When GdSn2 (Cmcm) is calculated with PBEsol, the current weighted mean free path at 300 K is 7.4 nm and the size of the currents spin polarisation is 0.0 %. We ran r2SCAN+U on Pu2NiO8 (C2/m) and found that its largest spin moment within a sphere is 1.64 μB. When PuAcLiO5 (C2/c) is calculated with r2SCAN+U, the energy above hull is 51 meV/atom and the density is 7.45 g/cm³. We ran HSE06 on Zn2Co3O8 (P63mc) and found that its electronic permittivity is 7.20, its refractive index is 2.68, its birefringence is 0.712, its reflectance below the gap is 0.209 and its electronic polarisability is 20.5 Å³ per formula unit. When Ga5Ir2Sc5 (Immm) is calculated with r²SCAN, the unscreened plasma energy of free electrons is 2.35 eV, the least unscreened plasma energy over polarisations is 2.10 eV, the lowest plasmon is 14.58 eV, the sunlight absorbed by an opaque piece is 47 %, the daylight through a 10 nm film is 24 % and the width of hyperbolic range is 0.00 eV. When Pt2Zr13 (P-1) is calculated with r²SCAN, the states at Fermi level with spin-orbit coupling is 1.01 per eV per atom and the cohesive energy with spin-orbit coupling is 5.80 eV/atom. When C13H12BrCl2NO5 (P-1) is calculated with HSE06, the computed least direct gap is 3.87 eV and the computed band gap with spin-orbit coupling is 3.78 eV. When CuO (P4_2/mmc) is calculated with r2SCAN+U, the formation energy is -0.80 eV/atom. In experiments on CuO (tenorite, C2/c), the formation enthalpy is -157.3 kJ/mol (298 K).